## tin(100) on AlInN2(100) [wurtzite (11-20)]
r²SCAN+rVV10 with HSE06 band edges results
remark: this method failed a lab check: a barrier's change between two metals on one substrate
Schottky barrier height for electrons: 0.45 eV
Schottky barrier height for holes: 2.07 eV

## cobalt disilicide (110) on HoNiSb(110)
r²SCAN+rVV10 with HSE06 band edges results
remark: this method failed a lab check: a barrier's change between two metals on one substrate; 4f levels left out
Schottky barrier height for electrons: 0.202 eV
Schottky barrier height for holes: 0.212 eV

## neodymium monosulfide (100) on yttrium orthosilicate (10-1)
r²SCAN+rVV10 with HSE06 band edges results
remark: this method failed a lab check: a barrier's change between two metals on one substrate; 4f levels left out
Schottky barrier height for electrons: 1.47 eV
Schottky barrier height for holes: 5.09 eV

## film of palladium(111) on zinc metatitanate (10−14)
r²SCAN+rVV10 with HSE06 band edges results
Schottky barrier height for electrons: 1.90 eV

## copper monotelluride (001) on 4H silicon carbide (10-10)
r²SCAN+rVV10 with HSE06 band edges results
remark: this method failed a lab check: a barrier's change between two metals on one substrate
Schottky barrier height for electrons: 1.45 eV
Schottky barrier height for holes: 1.70 eV

## a-Ti0.9Hf0.1O2/1L molybdenum disulfide insulator-semiconductor interface
r²SCAN with hybrid band edges results
remark: a learned potential made the glass; this method failed its lab check
conduction band discontinuity (barrier for electrons): 0.544 eV
valence band discontinuity (barrier for holes): 2.038 eV

## lanthanum tristannide (110) on tetragonal barium titanate (110)
r²SCAN+rVV10 with HSE06 band edges results
remark: this method failed a lab check: a barrier's change between two metals on one substrate
Schottky barrier height for electrons: 0.0371 eV
Schottky barrier height for holes: 3.25 eV

## film of cobalt(0001) on thorium dioxide (111)
r²SCAN+rVV10 with HSE06 band edges results
Schottky barrier height for electrons: 2.46 eV

## trivanadium silicide (110) on RbTmS2(10-11)
r²SCAN+rVV10 with HSE06 band edges results
remark: this method failed a lab check: a barrier's change between two metals on one substrate; 4f levels left out
Schottky barrier height for electrons: 0.49 eV
Schottky barrier height for holes: 2.69 eV

## MgCu2 on AlSb(001)
r²SCAN with HSE06 band edges results
remark: this method failed its lab check
Schottky barrier height for electrons: 0.76 eV
Schottky barrier height for holes: 0.81 eV

## carbon replacing germanium or silicon at the interface of Ti5Si3(0001) on Si0.5Ge0.5(111), 1.88×10¹⁴ cm⁻²
DFT (r2SCAN) results
remark: another sort of site lies lower; a lone dopant may differ; an idealized interface; this method failed its lab check
electron injection barrier at the contact: 0.40 eV
hole Schottky barrier height: 0.20 eV

## Bi3Se4(0001) on rhombohedral molybdenum disulfide (0001)
r²SCAN+rVV10 with HSE06 band edges results
remark: this method failed a lab check: a barrier's change between two metals on one substrate
Schottky barrier height for electrons: 0.38 eV
Schottky barrier height for holes: 1.03 eV

## interface between samarium and In2AsP(001)
r²SCAN with HSE06 band edges results
remark: this method failed a lab check: a barrier's change between two contacts on one III–V crystal; this method failed a lab check: a barrier's change between two nitrides or other such compounds on Si or Ge; 4f levels left out
Schottky barrier height for electrons: -0.254 eV
Schottky barrier height for holes: 1.00 eV

## ruthenium(0001) on Te4O9(0001)
r²SCAN+rVV10 with HSE06 band edges results
remark: this method failed a lab check: a barrier's change between two metals on one substrate
Schottky barrier height for electrons: 0.976 eV
Schottky barrier height for holes: 2.64 eV

## interface between LaPt5 and AlGaN2(10-10)
r²SCAN with HSE06 band edges results
remark: this method failed its lab check
Schottky barrier height for electrons: 2.36 eV
Schottky barrier height for holes: 1.83 eV

## SrTl(110) on InGaP2(100) [zincblende (110)]
r²SCAN+rVV10 with HSE06 band edges results
remark: this method failed a lab check: a barrier's change between two metals on one substrate
Schottky barrier height for electrons: 0.921 eV
Schottky barrier height for holes: 0.859 eV

## Ti5Si3 on SiGe(001)
r²SCAN with HSE06 band edges results
Schottky barrier height for electrons: 0.584 eV
Schottky barrier height for holes: 0.450 eV

## interface between tantalum nitride and aluminum phosphide (110)
r²SCAN with HSE06 band edges results
remark: this method failed a lab check: a barrier's change between two contacts on one III–V crystal; this method failed a lab check: a barrier's change between two nitrides or other such compounds on Si or Ge
Schottky barrier height for electrons: 0.54 eV
Schottky barrier height for holes: 1.71 eV

## interface between VPd3 and germanium(111)
r²SCAN with HSE06 band edges results
remark: this method failed its lab check
Schottky barrier height for electrons: 0.67 eV
Schottky barrier height for holes: -0.02 eV

## Se in place of Si at the interface of C54-TiSi2(111) on Si(001), 1.12×10¹⁴ per cm²
DFT (r2SCAN) results
remark: an idealized interface; this method failed its lab check
electron injection barrier at the contact: 0.36 eV
hole Schottky barrier height: 0.42 eV

## interface between Zr5Pb3 and diamond(110)
r²SCAN with HSE06 band edges results
remark: this method failed its lab check
Schottky barrier height for electrons: 4.07 eV
Schottky barrier height for holes: 1.22 eV

## interface between TiRu and 3C-SiC(110)
r²SCAN with HSE06 band edges results
remark: this method failed its lab check
Schottky barrier height for electrons: 0.08 eV
Schottky barrier height for holes: 2.14 eV

## Pm-3m RuAl(110) on Pnma GdGaO3(100)
r²SCAN+rVV10 with HSE06 band edges results
remark: this method failed a lab check: a barrier's change between two metals on one substrate; 4f levels left out
Schottky barrier height for electrons: 1.86 eV
Schottky barrier height for holes: 3.96 eV

## monoclinic molybdenum dioxide (010) on cadmium telluride (100)
r²SCAN+rVV10 with HSE06 band edges results
remark: this method failed a lab check: a barrier's change between two metals on one substrate
Schottky barrier height for electrons: 0.33 eV
Schottky barrier height for holes: 0.96 eV

## interface between CuGa2 and aluminum nitride (000-1)
r²SCAN with HSE06 band edges results
remark: this method failed its lab check
Schottky barrier height for electrons: 1.82 eV
Schottky barrier height for holes: 3.79 eV

## P-3m1 PtTe2(0001) on P63/mmc MoSe2(0001)
r²SCAN+rVV10 with HSE06 band edges results
remark: this method failed a lab check: a barrier's change between two metals on one substrate
Schottky barrier height for electrons: 0.53 eV
Schottky barrier height for holes: 0.87 eV

## Fm-3m TiN(100) on R-3m KNdS2(10-14)
r²SCAN+rVV10 with HSE06 band edges results
remark: this method failed a lab check: a barrier's change between two metals on one substrate; 4f levels left out
Schottky barrier height for electrons: 0.275 eV
Schottky barrier height for holes: 2.80 eV

## BaGe on α-Ga2O3(0001)
r²SCAN with HSE06 band edges results
remark: this method failed its lab check
Schottky barrier height for electrons: 0.13 eV
Schottky barrier height for holes: 4.49 eV

## Ru(0001) on MgF2(101) (rutile structure)
r²SCAN+rVV10 with HSE06 band edges results
Schottky barrier height for electrons: 3.32 eV

## aluminum(110) on lanthanum copper oxyselenide (100), lattice match 4
r²SCAN+rVV10 with HSE06 band edges results
remark: this method failed a lab check: a barrier's change between two metals on one substrate
Schottky barrier height for electrons: 1.32 eV
Schottky barrier height for holes: 1.31 eV

## diplatinum silicide (112) on tin dioxide (100)
r²SCAN+rVV10 with HSE06 band edges results
remark: this method failed a lab check: a barrier's change between two metals on one substrate
Schottky barrier height for electrons: 0.0365 eV
Schottky barrier height for holes: 2.82 eV

## V3Ge on Ge(110)
r²SCAN with HSE06 band edges results
Schottky barrier height for electrons: 0.560 eV
Schottky barrier height for holes: 0.0930 eV